Cu<sub>2</sub>AlBSe<sub>4</sub> (I-4, no. 82); DFT (r2SCAN); total magnetic moment per atom: 0.00 μB/atom
W<sub>4</sub>Tc (I4/m, no. 87); DFT (r2SCAN); total magnetic moment per atom: 0.00 μB/atom
Ca<sub>5</sub>Cu<sub>6</sub>O<sub>12</sub> (P2/c, no. 13); DFT (r2SCAN); total magnetic moment per atom: 0.00 μB/atom
Bi<sub>4</sub>SiTe<sub>7</sub> (P-3m1, no. 164); r²SCAN+rVV10; total magnetic moment per atom: 0.00 μB/atom